| crystal | space group | theory | result |
|---|---|---|---|
| AgAsInO$_5$ | #2 | r²SCAN | calculated minimum direct energy gap 0.80 eV |
| I$_4$Li$_2$NaTl | #121 | HSE | calculated minimum direct energy gap 4.19 eV; calculated E$_g$^SOC 3.43 eV; calculated spin-orbit-corrected direct band-gap energy 3.78 eV |
| Cl$_9$Cr$_2$RbTl$_3$ | #164 | r²SCAN+U+rVV10 | calculated minimum direct energy gap 0.29 eV; calculated E$_g$^SOC 0.29 eV |
| Ca$_3$O$_4$Sr | #166 | HSE | calculated minimum direct energy gap 5.37 eV; calculated E$_g$^SOC 5.02 eV |
| CeO$_4$Ra$_2$ | #55 | r²SCAN | calculated minimum direct energy gap 2.56 eV; calculated E$_g$^SOC 2.33 eV |
| NbPt$_2$Sn$_2$Y | #31 | HSE | calculated minimum direct energy gap 1.25 eV; calculated E$_g$^SOC 0.93 eV; calculated spin-orbit-corrected direct band-gap energy 1.16 eV |
| BNaO$_8$Si$_3$ | #2 | rVV10 | calculated minimum direct energy gap 5.04 eV |
| F$_6$PdRh | #148 | HSE | calculated minimum direct energy gap 1.59 eV |
| BaBiNa | #189 | HSE | calculated minimum direct energy gap 0.84 eV; calculated E$_g$^SOC 0.39 eV |
| La4OS4Cl2 | Cmc21 | r²SCAN | calculated minimum direct energy gap 3.24 eV |
| Fe2VBr8 | C2/m | HSE | calculated minimum direct energy gap 1.97 eV |
| vacancy-ordered double perovskite Cs$_2$I$_6$Te | - | r²SCANh | calculated minimum direct energy gap 2.30 eV |
| F$_4$HORbTe | #15 | HSE | calculated minimum direct energy gap 6.83 eV; calculated E$_g$^SOC 6.53 eV; calculated spin-orbit-corrected direct band-gap energy 6.73 eV |
| C$_{30}$H$_{28}$O$_4$S$_4$ | #2 | HSE | calculated minimum direct energy gap 3.94 eV; calculated E$_g$^SOC 3.91 eV |
| Ca$_2$Sb$_2$Zn | #72 | HSE | calculated minimum direct energy gap 0.75 eV; calculated E$_g$^SOC 0.00 eV |
| C$_7$H$_{12}$O$_{10}$PbS | #2 | r²SCAN+rVV10 | calculated minimum direct energy gap 3.64 eV; calculated E$_g$^SOC 3.52 eV |